Ca2MnAs2 (Cmc21), at 300 K; r2SCAN; frequency ω at which the normalized cumulative κ<sub>L</sub> of 100 nm grains reaches 50%: 64 1/cm; frequency ω at which the normalized cumulative κ<sub>L</sub> of 100 nm grains reaches 90%: 150 1/cm
AgCoF5 (C2/m); r2SCAN+U (remark: has imaginary modes); largest imaginary phonon frequency: -49 1/cm; ω<sub>max</sub>: 642 1/cm; highest LO phonon frequency at Γ: 642 1/cm
amorphous In0.8Si0.2O1.6 on Si; dielectric-dependent PBE0 (remark: a learned potential made the glass; this method failed its lab check); calculated insulator bandgap E<sub>g</sub>: 3.498 eV
YRu2RhB2 (Cmmm); BLYP; average DOS within approximately ±0.2 eV of the Fermi level: 0.574 states/eV per atom
Zn<sub>16</sub>CuSc<sub>2</sub> (#160); r2SCAN (remark: metallic, and in good metals electrons carry most of the heat); ratio of bulk modulus to shear modulus: 1.80; longitudinal sound velocity: 4.96 km s⁻¹; shear wave velocity: 2.80 km s⁻¹; average sound velocity: 3.12 km s⁻¹; Debye temperature θ<sub>D</sub>: 378 K; lower limit of lattice thermal conductivity: 0.98 W m-1 K-1
In<sub>3</sub>Ta<sub>2</sub>Y<sub>4</sub>C<sub>3</sub> (#15); r2SCAN; ΔE<sub>f</sub>: -0.59 eV per atom
ScHf3N (Pmn21); r2SCAN; absorptive part of the interband relative permittivity at 0.5 eV: 57; absorptive part of the interband relative permittivity at 0.75 eV: 42; absorptive part of the interband relative permittivity at 1 eV: 34; absorptive part of the interband relative permittivity at 1.25 eV: 25; absorptive part of the interband relative permittivity at 1.5 eV: 20; absorptive part of the interband relative permittivity at 2 eV: 17
Ag6PtF12 (R-3); r2SCAN; (ρλ)_max (worst transport axis): 133 ×10⁻¹⁶ Ω m²; spin polarisation of the current: -100 %
Al<sub>5</sub>Mo (#167); PET-OMAD-S (machine-learned potential); relative total energy (P321 phase taken as zero): -1.27 meV atom⁻¹
Rb<sub>2</sub>O<sub>2</sub>Br<sub>2</sub> (#164); r2SCAN+rVV10; formation energy relative to the convex hull: 44 meV atom⁻¹; energy of cohesion: 3.02 eV per atom; theoretical density: 2.99 g/cm3
AcRbGeO<sub>4</sub> (#11); r2SCAN; principal EFG component V<sub>zz</sub> at the Rb site: 3.42 ×10²¹ V/m²; electric field gradient asymmetry η at the rubidium nucleus: 0.04; size of the Rb NMR quadrupolar coupling C<sub>Q</sub>: 11.0 MHz; highest nuclear quadrupole resonance frequency of rubidium: 5.52 MHz; principal EFG component V<sub>zz</sub> at the Ac site: 22.9 ×10²¹ V/m²; electric field gradient asymmetry η at the actinium nucleus: 0.98
SnPd<sub>5</sub>P (#123); PET-OMAD-S (machine-learned potential); C44: 50.04 GPa; Poisson's ratio from the Hill-averaged bulk and shear moduli: 0.361; longitudinal wave speed c<sub>L</sub> in a polycrystal: 4.755 km s⁻¹; transverse wave speed c<sub>T</sub> in a polycrystalline solid: 2.219 km s⁻¹; θ<sub>D</sub>^el: 300.0 K
InVAsF<sub>6</sub> (#143); PBEsol; lowest zone-centre optic mode frequency (negative when imaginary): 77.74 1/cm
Al<sub>2</sub>CuTi (#123); EAM (force field) (remark: doubtful: it relaxed to a cell whose proportions differ from the given one's by over 8%); C44: 47.18 GPa; Poisson's ratio from the Hill-averaged bulk and shear moduli: 0.303; longitudinal wave speed c<sub>L</sub> in a polycrystal: 5.382 km s⁻¹; transverse wave speed c<sub>T</sub> in a polycrystalline solid: 2.863 km s⁻¹; θ<sub>D</sub>^el: 379.4 K
Sc<sub>6</sub>P<sub>2</sub>As<sub>3</sub>Sb (#12); PET-OMat-S (machine-learned potential); G<sub>Hill</sub>: 48.20 GPa; Young's modulus E in the Hill approximation: 121.0 GPa; Poisson's ratio from the Hill-averaged bulk and shear moduli: 0.255; longitudinal wave speed c<sub>L</sub> in a polycrystal: 5.702 km s⁻¹; transverse wave speed c<sub>T</sub> in a polycrystalline solid: 3.272 km s⁻¹; θ<sub>D</sub>^el: 393.2 K
HoCuIn (P-62m); r2SCAN; absorptive part of the interband relative permittivity at 3 eV: 13; absorptive part of the interband relative permittivity at 5 eV: 6.2
InHoSrCl<sub>6</sub> (#163); r2SCAN+rVV10 (remark: 4f levels left out); formation energy relative to the convex hull: 59 meV atom⁻¹; theoretical density: 3.35 g/cm3
amorphous aluminum yttrium strontium oxide (Al<sub>0.54</sub>Y<sub>0.32</sub>Sr<sub>0.14</sub>O<sub>1.43</sub>); r2SCAN+rVV10 (remark: a learned potential made the glass); harmonic heat capacity at 100 K: 0.217 J/g·K; harmonic heat capacity at 150 K: 0.335 J/g·K; harmonic heat capacity at 200 K: 0.430 J/g·K; harmonic heat capacity at 250 K: 0.503 J/g·K; harmonic heat capacity at 300 K: 0.559 J/g·K; harmonic heat capacity at 400 K: 0.633 J/g·K
Al<sub>2</sub>GaAg (#123); r2SCAN; ε′(633 nm): -37; ε<sub>2</sub> at 633 nm: 26
NiRhTeO6 (P42nm); r2SCAN+U shifted to the HSE06 gap; n<sub>⊥c</sub> (λ = 589 nm): 2.03; c-axis refractive index at 589 nm: 1.61
Ba<sub>2</sub>EuCmO<sub>6</sub> (#225); r2SCAN; nearest-neighbour distance d(Cm–O): 2.15 angstrom; nearest-neighbour bond length d(Eu–O): 2.23 angstrom; nearest-neighbour bond length d(Ba–O): 3.10 angstrom
C<sub>10</sub>H<sub>10</sub>Au<sub>2</sub>Cl<sub>2</sub>N<sub>2</sub>O<sub>2</sub> (#2); HSE06+D3 (remark: doubtful); harmonic mean of the directional hole effective masses: 6.178 m_0
Ga<sub>2</sub>Nb<sub>2</sub>La (#139); r2SCAN; elastic stiffness constant C<sub>11</sub>: 120 GPa; elastic stiffness constant C<sub>12</sub>: 103 GPa; elastic stiffness constant C<sub>13</sub>: 80.6 GPa; elastic stiffness constant C<sub>33</sub>: 171 GPa; elastic stiffness constant C<sub>44</sub>: 70.0 GPa; elastic stiffness constant C<sub>66</sub>: 40.1 GPa
CrB (Cmcm), +0.75% shear strain between [001] and [010]; SCAN; calculated VBM–CBM gap: 0.00 eV [lab value: unstrained CrB (orthorhombic, Bf type, Cmcm): band gap 0 eV (metallic, no gap)]
C<sub>10</sub>H<sub>10</sub>Cl<sub>4</sub>N<sub>2</sub>Pt (#12); HSE06+D3(BJ); calculated E<sub>g</sub> (direct): 1.995 eV
MgGe<sub>2</sub>O<sub>5</sub> (#2), substitutional Li on the Mg site, under the most favorable growth conditions for the defect; r2SCAN with HSE06 band edges (remark: further charges may be stable); ΔH<sub>f</sub> (E<sub>F</sub> = E<sub>VBM</sub> + E<sub>g</sub>/2): 0.60 eV
CeAgTl<sub>2</sub>Cl<sub>6</sub> (#14); r2SCAN+U; number of electrons in occupied 4f states per Ce atom: 1.2; mean energy of the filled cerium 4f states measured from the valence band edge: -0.16 eV; number of electrons in occupied 3p states per Cl atom: 5.4; mean energy of the filled chlorine 3p states measured from the valence band edge: -3.12 eV
PbO (#39); r2SCAN+rVV10 shifted to the HSE06 gap; n<sub>∞</sub>: 2.56; electronic dielectric constant: 6.54; real refractive index (589 nm): 2.77; long-wavelength birefringence: 0.157; birefringence at a wavelength of 589 nm: 0.247; reciprocal dispersive power: 8.3 [lab value: PbO (litharge, P4/nmm): refractive index 2.61 (average index, visible); PbO (phase not stated): size of the birefringence 0.13]
GaCoCrV (#216); r2SCAN; number of electrons in occupied 3d states per V atom: 3.9; mean energy of the filled vanadium 3d states measured from the Fermi level: -2.13 eV; number of electrons in occupied 3d states per Cr atom: 5.2; mean energy of the filled chromium 3d states measured from the Fermi level: -2.11 eV; number of electrons in occupied 3d states per Co atom: 7.9; mean energy of the filled cobalt 3d states measured from the Fermi level: -2.22 eV
Ni<sub>2</sub>S<sub>3</sub> (#148); r2SCAN; magnetic moment: 0.01 Bohr magnetons per atom
Ga<sub>2</sub>SSe<sub>2</sub> (#44); r2SCAN (remark: without LO-TO splitting); maximum zone-center phonon frequency (no LO-TO splitting): 389 1/cm
ZrNi4Zn (F-43m); MS-B86bl; ΔE<sub>f</sub>: -0.42 eV per atom